{"formula": "W3MoSSe7", "sg": "Pm", "case": "Bi substituting for Se (site 6 of 7), 1 in 14", "xc": "r²SCAN+rVV10", "ΔE_sub [eV]": 2.35}
{"formula": "PtBaSb", "sg": "I4_1md, #109", "xc": "r²SCAN+rVV10", "K0 [GPa]": 71}
{"formula": "HfN(100) on AlGaAs2(112) [zincblende (110)]", "xc": "r²SCAN+rVV10", "minimum atom–atom distance between film and substrate [angstrom]": 2.65, "interface dipole [eV]": -2.88}
{"formula": "Fe2CoPt2Ni3", "sg": "Pmmm", "case": "at 8 GPa", "xc": "DFT (r2SCAN)", "near-Fermi-level density of states (DOS, window half-width ≈ 0.2 eV) [states/eV per atom]": 0.420, "spin polarisation in the vicinity of the Fermi level [%]": -28.20, "maximum spin magnetic moment on a single atom [μ_B]": 3.219}
{"formula": "Na2ScBiSe2S2", "sg": "P2/m", "xc": "DFT (PBEsol)", "photon energy at which the absorption coefficient reaches 10 μm⁻¹ [eV]": 2.265, "R at 589 nm [%]": 34.93, "refractive index at 589 nm": 3.884, "k at 589 nm": 0.153, "refractive index at 193 nm": 1.099, "k at 193 nm": 1.457}
{"formula": "1L-HfS2/1L-Bi2Se3", "xc": "r²SCAN+rVV10", "interlayer binding energy [meV Å⁻²]": 13.5, "interfacial distance [angstrom]": 3.32, "interface dipole [eV]": 0.0413}
{"formula": "In2Ga2AsP2Sb", "sg": "P2", "case": "at 1 GPa", "xc": "DFT (r2SCAN)", "frequency of the lowest Γ-point optical mode (negative values denote imaginary frequencies) [cm⁻¹]": 56.67}
{"formula": "3R-MoS2", "sg": "R3m, #160", "case": "F_S defect, 3a site at (0, 0, 0.42)", "xc": "r²SCAN+rVV10 with HSE06 band edges", "ZPL energy for electron capture by the +1 charge state [eV]": 0.73, "structural relaxation energy after a defect of charge +1 captures an electron [eV]": 0.23, "average phonon energy ⟨ħω⟩ for electron trapping at a defect of charge +1 [meV]": 18, "lower limit of the Huang-Rhys parameter for electron capture at q = +1": 12.7, "classical barrier for nonradiative electron capture in the +1 charge state [eV]": 0.27, "peak emission energy Eem for electron capture at charge +1 (if radiative) [eV]": 0.50}
{"formula": "Be2SiC2", "sg": "P63mc", "xc": "DFT (r2SCAN)", "ρ_calc [g/cm3]": 2.75, "ΔE vs. competing phases [meV atom⁻¹]": 338, "E_coh [eV/atom]": 5.45}
{"formula": "Sb3Te3O", "sg": "P6_3/m, #176", "xc": "SG4", "remark": "doubtful", "near-Fermi-level density of states (DOS, window half-width ≈ 0.4 eV) [states/eV per atom]": 0.355}
{"formula": "CeFr2F6", "sg": "P-3m1, #164", "xc": "r²SCAN+U", "Bader volume averaged over Fr sites [Å^3]": 38.9, "Bader volume averaged over Ce sites [Å^3]": 15.7, "Bader volume averaged over F sites [Å^3]": 17.3}
{"formula": "AlCuPtHf", "sg": "F-43m, #216", "xc": "DFT (r2SCAN)", "unscreened Drude plasma energy [eV]": 3.30, "lowest plasmon excitation energy [eV]": 15.64, "interband absorption onset energy [eV]": 0.81, "plasmonic quality factor −ε1/ε2 at 633 nm": 0.22, "solar energy absorption of an opaque layer [%]": 49, "visible light transmittance of a 10 nm film [%]": 34}
{"formula": "Pd5LaAs2", "sg": "Immm, #71", "xc": "DFT (r2SCAN)", "real part of the dielectric function at 633 nm": -0.25, "imaginary part of the dielectric function at 633 nm": 13}
{"formula": "Y2Pt3RhAl2", "sg": "P3m1", "xc": "PBEsol+DMFT", "calculated band gap [eV]": 0.00}
{"formula": "ordered HgSe0.125Te0.875", "sg": "Pmm2, #25", "case": "-2.4% (001) biaxial strain", "xc": "DFT (PBEsol)", "V/N [Å³/atom]": 33.4}
{"formula": "Pt2CuCa7O12", "sg": "C2, #5", "case": "calculated at 300 K", "xc": "DFT (r2SCAN)", "frequency at which the normalised accumulated lattice thermal conductivity reaches 50% [cm⁻¹]": 62, "frequency at which the normalised accumulated lattice thermal conductivity reaches 90% [cm⁻¹]": 169}
{"formula": "V3PdSb4", "sg": "Cmcm", "case": "j: 0.5, double counting: fixed, bands: r2scan, kelvin: 600", "xc": "r²SCAN+DMFT at 600 K with J = 0.5 eV and a fixed double counting", "magnetic-ion share of the DMFT DOS at the gap edge where that share is smaller (0 if gapless or if a wide band sets the gap) [%]": 0.00}
{"formula": "Ni2LiSi", "sg": "Fm-3m, #225", "xc": "DFT (r2SCAN)", "DOS at EF [per eV per atom]": 0.54}
{"formula": "Sn2Ba3", "sg": "P4_32_12, #96", "case": "calculated at 600 K", "xc": "DFT (r2SCAN)", "cubic anharmonic force as a percentage of the harmonic force at classical thermal displacements": 29, "100 × τ_4ph⁻¹/τ_total⁻¹ for heat-carrying modes": 12, "percentage contribution of tunneling to thermal conductivity": 37}
{"formula": "AgSb5O13", "sg": "Cmcm, #63", "xc": "DFT (r2SCAN)", "maximum phonon frequency [cm⁻¹]": 927, "highest zone-center longitudinal optical phonon frequency [cm⁻¹]": 927, "average phonon frequency [cm⁻¹]": 385, "first-moment Debye temperature [K]": 738, "largest gap in the phonon spectrum [cm⁻¹]": 52, "zero-point vibrational energy [meV atom⁻¹]": 71.6}
{"formula": "V2NiGa", "sg": "Immm", "xc": "DFT (r2SCAN)", "Ni quadrupolar coupling magnitude [MHz]": 14.5, "highest ν_NQR(Ni) [MHz]": 8.01, "Vzz(Ga) [×10²¹ V/m²]": -5.57, "Ga quadrupolar asymmetry parameter ηQ": 0.70, "Ga quadrupolar coupling magnitude [MHz]": 23.0, "highest ν_NQR(Ga) [MHz]": 12.4}
{"formula": "CrOF2", "sg": "P4/mmm, #123", "xc": "DFT (LDA)", "remark": "not the ground state", "near-Fermi-level density of states (DOS, window half-width ≈ 0.2 eV) [states/eV per atom]": 0.311, "mean carrier speed at the Fermi energy [10⁵ m/s]": 4.237, "spin polarisation in the vicinity of the Fermi level [%]": 52.46, "G_VRH [GPa]": 83.19, "modulus of elasticity (Hill average) [GPa]": 212.1, "elastic stiffness coefficient c11 [GPa]": 357.7}
{"formula": "Li2GeF6", "sg": "P42/mnm", "case": "interstitial H", "xc": "hybrid DFT (HSE06)", "remark": "further charges may be stable", "E(1+/1-) - E_VBM [eV]": 6.34, "E_CBM - E(1+/1-) [eV]": 2.47}
{"formula": "BaCaZnP2", "sg": "Cmc21", "xc": "r²SCAN+rVV10 and r²SCAN", "largest longitudinal piezoelectric stress constant [C/m²]": 1.12, "longitudinal piezoelectric d constant maximised over direction [pC/N]": 24.0, "maximum shear piezoelectric charge constant [pC/N]": 32.1, "magnitude of the piezoelectric charge constant under hydrostatic pressure [pC/N]": 7.5, "largest longitudinal piezoelectric voltage constant [mV m/N]": 126, "max. coupling kt² [%]": 10.4}
{"formula": "InCo4Mn", "sg": "F-43m, #216", "xc": "DFT (r2SCAN)", "Bader volume averaged over Mn sites [Å^3]": 12.1, "Bader volume averaged over Co sites [Å^3]": 12.5, "Bader volume averaged over In sites [Å^3]": 16.0}
{"formula": "AlMn5Ti3", "sg": "Ama2, #40", "xc": "DFT (r2SCAN)", "K0 [GPa]": 64}
{"formula": "Rb2Cu3Se3", "sg": "Cmcm", "xc": "r²SCAN+rVV10", "E_form [eV/atom]": -0.61}
{"formula": "Ta4Mo", "sg": "I4/mmm", "xc": "DFT (r2SCAN)", "Vzz(Mo) [×10²¹ V/m²]": -1.48, "Mo quadrupolar asymmetry parameter ηQ": 0.00, "Mo quadrupolar coupling magnitude [MHz]": 0.787, "highest ν_NQR(Mo) [MHz]": 0.236}
{"formula": "film of a-BLaO3 on 4H-SiC", "xc": "r²SCAN with hybrid band edges", "remark": "a learned potential made the glass; this method failed a lab check: barrier for electrons", "conduction band discontinuity (barrier for electrons) [eV]": 1.475}
{"formula": "SrPtIrO6", "sg": "P312", "case": "at 300 K", "xc": "DFT (r2SCAN)", "lattice thermal conductivity along the a axis [W/mK]": 11, "phonon thermal conductivity along b [W/mK]": 11, "lattice thermal conductivity along the c axis [W/mK]": 3.5}
{"formula": "GeTeSe (Se fraction 0.378)", "sg": "R3m, #160", "case": "configurationally random alloy", "xc": "hybrid DFT (HSE06)", "energy of the lowest conduction band near the k-point (0.37, 0, 0.44) above the valence-band top [eV]": 1.02}
{"formula": "SrCa2Te3", "sg": "P-3m1", "xc": "PET-OMat-S (machine-learned potential)", "elastic stiffness coefficient c44 [GPa]": 27.34, "Poisson's ratio νH in the Hill approximation": 0.242, "polycrystalline P-wave velocity [km s⁻¹]": 3.809, "transverse sound velocity vt of the polycrystalline aggregate [km s⁻¹]": 2.221, "Debye temperature ΘD from the average sound velocity [K]": 225.4}